Computed values

hcp Rh (space group P6$_{3}$/mmc, hexagonal)
functional: PBEsol+DMFT
γ$_{el}$: 4.756 mJ/(mol K²)
expt.: Rh (fcc, Fm-3m): Sommerfeld coefficient 4.9 mJ/(mol K²)

RuSn (space group P6$_{3}$/mmc, hexagonal)
functional: PBEsol+DMFT
γ$_{el}$: 4.528 mJ/(mol K²)

RuAl (space group R-3m, rhombohedral)
functional: PBEsol+DMFT
γ$_{el}$: 4.570 mJ/(mol K²)

Zr4WMn5 (space group P4/mmm), on the lattice of Ti4WMn5
functional: PBEsol+DMFT
γ$_{el}$: 34.79 mJ/(mol K²)

RuAu$_{3}$ (space group P-6m2, hexagonal)
functional: PBEsol+DMFT
γ$_{el}$: 21.492 mJ/(mol K²)

MnFeCoNi (space group P3m1)
functional: PBEsol+DMFT
γ$_{el}$: 19.984 mJ/(mol K²)

CoAuCuBi3 (space group P-3m1), -1.6% biaxial strain in the (11-20) plane
functional: PBEsol+DMFT
γ$_{el}$: 10.776 mJ/(mol K²)

Ni$_{2}$SnTe$_{2}$ (space group P6$_{3}$/mmc, hexagonal), ultrathin sheet, 2-layer-thick film
functional: PBEsol+DMFT
γ$_{el}$: 8.425 mJ/(mol K²)